Calculated properties

formula & symmetry & case & measured & theory & remark & result \\
\hline
L12 LuPt3 & - & - & - & GGA-PBE & - & electronic DOS in a window of about ±0.2 eV centered on the Fermi energy 0.716 states/eV per atom \\
In2Te3 & - & nanosheet, lattice fixed to that of Sb2Te3 & - & DFT-LDA & doubtful & electronic DOS in a window of about ±0.2 eV centered on the Fermi energy 0.423 states/eV per atom \\
CaSn & Cmcm & - & - & revPBE & - & electronic DOS in a window of about ±0.2 eV centered on the Fermi energy 0.496 states/eV per atom \\
cubic TiH2 & - & at 4 gigapascals & - & GGA-PBE & - & electronic DOS in a window of about ±0.2 eV centered on the Fermi energy 0.569 states/eV per atom; average electron speed at the Fermi level 1.930 10⁵ m/s \\
LiBi & P4/mmm & - & - & r²SCAN & - & electronic DOS in a window of about ±0.2 eV centered on the Fermi energy 0.317 states/eV per atom; average electron speed at the Fermi level 13.41 10⁵ m/s; polycrystalline shear modulus in the Voigt-Reuss-Hill approximation 14.00 GPa; polycrystalline Young's modulus (Hill) 37.41 GPa; elastic constant C11 104.2 GPa; elastic constant C12 9.32 GPa \\
MoVC2 & P-3m1 & - & - & LDA+SOC & - & electronic DOS in a window of about ±0.2 eV centered on the Fermi energy 0.716 states/eV per atom; average electron speed at the Fermi level 3.126 10⁵ m/s \\
TaW4Nb3 & Cmmm & - & - & AM05 & - & electronic DOS in a window of about ±0.2 eV centered on the Fermi energy 0.664 states/eV per atom \\
TiCuAl & I4mm & - & - & GGA-PBE & - & electronic DOS in a window of about ±0.2 eV centered on the Fermi energy 0.710 states/eV per atom; average electron speed at the Fermi level 2.964 10⁵ m/s \\
anti-CdI2-type Ta2C & - & (0001) plane strained biaxially by -3.6%, remaining dimensions unchanged & - & WC & - & electronic DOS in a window of about ±0.2 eV centered on the Fermi energy 0.228 states/eV per atom \\
GeZn3O4 & P4/mmm & - & - & GGA-PBE & - & electronic DOS in a window of about ±0.2 eV centered on the Fermi energy 0.063 states/eV per atom \\
Ru2Cu & P-3m1 & on the lattice of Ru2Ir & - & GGA-PBEsol & - & electronic DOS in a window of about ±0.2 eV centered on the Fermi energy 1.170 states/eV per atom; average electron speed at the Fermi level 3.855 10⁵ m/s \\
fcc VH2 & - & - & - & GGA-PBEsol & - & electronic DOS in a window of about ±0.2 eV centered on the Fermi energy 0.456 states/eV per atom; average electron speed at the Fermi level 3.523 10⁵ m/s; polycrystalline shear modulus in the Voigt-Reuss-Hill approximation 96.17 GPa; polycrystalline Young's modulus (Hill) 247.0 GPa; elastic constant C11 310.7 GPa; elastic constant C12 130.8 GPa \\
tetragonal Pt2Si & - & (001) in-plane biaxial strain of +1.5% & - & PW91 & - & electronic DOS in a window of about ±0.2 eV centered on the Fermi energy 0.340 states/eV per atom; average electron speed at the Fermi level 7.902 10⁵ m/s \\
face-centered cubic Pt & - & - & shear modulus 64 GPa (fcc), Young's modulus 172 GPa (in tension), C11 347 GPa (fcc), C12 250.7 GPa (cubic, single crystal) & r²SCAN & - & electronic DOS in a window of about ±0.2 eV centered on the Fermi energy 1.774 states/eV per atom; average electron speed at the Fermi level 4.187 10⁵ m/s; polycrystalline shear modulus in the Voigt-Reuss-Hill approximation 52.25 GPa; polycrystalline Young's modulus (Hill) 147.1 GPa; elastic constant C11 320.2 GPa; elastic constant C12 238.1 GPa \\
Li3In2 & R-3m & - & - & GGA-PBEsol & - & electronic DOS in a window of about ±0.2 eV centered on the Fermi energy 0.208 states/eV per atom; polycrystalline shear modulus in the Voigt-Reuss-Hill approximation 24.11 GPa; polycrystalline Young's modulus (Hill) 58.61 GPa; elastic constant C11 84.42 GPa; elastic constant C12 15.94 GPa; elastic constant C13 6.57 GPa \\
α-LaC2 & - & (001) in-plane biaxial strain of +2.4% & - & WC & - & electronic DOS in a window of about ±0.2 eV centered on the Fermi energy 0.341 states/eV per atom; average electron speed at the Fermi level 7.340 10⁵ m/s; E_strain 13.00 meV/atom; ⟨σ_∥⟩ (tension positive) 4.862 GPa \\
CaPd2Si2 & I4/mmm & - & - & GGA-PBEsol & - & electronic DOS in a window of about ±0.2 eV centered on the Fermi energy 0.520 states/eV per atom; polycrystalline shear modulus in the Voigt-Reuss-Hill approximation 46.45 GPa; polycrystalline Young's modulus (Hill) 123.1 GPa; elastic constant C11 173.5 GPa; elastic constant C12 69.47 GPa; elastic constant C13 96.87 GPa \\
CaSn2Sb2 & P-3m1 & lattice fixed to that of CaZn2Sb2 & - & DFT-LDA & - & electronic DOS in a window of about ±0.2 eV centered on the Fermi energy 0.463 states/eV per atom \\
TiNi2Sn & Fm-3m & lattice fixed to that of ScNi2Sn & - & WC & - & electronic DOS in a window of about ±0.2 eV centered on the Fermi energy 0.705 states/eV per atom; average electron speed at the Fermi level 3.034 10⁵ m/s; maximum site-projected spin moment 0.000 μ_B \\
TaWMo2 & Cmm2 & - & - & DFT-LDA & - & electronic DOS in a window of about ±0.2 eV centered on the Fermi energy 0.448 states/eV per atom; average electron speed at the Fermi level 7.104 10⁵ m/s \\
V2NbTa2C5 & Immm & (010) surface, 4.4 Å film & - & rev-vdW-DF2 & - & electronic DOS in a window of about ±0.2 eV centered on the Fermi energy 0.471 states/eV per atom \\
fcc Ag & - & at 10 gigapascals & Ag (Fm-3m) at ambient pressure: plasma energy 9 eV & r²SCAN & - & electronic DOS in a window of about ±0.2 eV centered on the Fermi energy 0.243 states/eV per atom; average electron speed at the Fermi level 15.16 10⁵ m/s; isotropically averaged Drude plasma energy 9.664 eV; orientation-averaged ρλ product 8.102 10⁻¹⁶ Ω m² \\
ZnFeTe2(11-20) surface & P-3m1 & film thickness 6.3 Å & - & GGA-PBE & doubtful & electronic DOS in a window of about ±0.2 eV centered on the Fermi energy 0.834 states/eV per atom \\
PtAgCu2 & I-4m2 & - & - & revPBE & - & electronic DOS in a window of about ±0.2 eV centered on the Fermi energy 0.341 states/eV per atom; average electron speed at the Fermi level 7.928 10⁵ m/s \\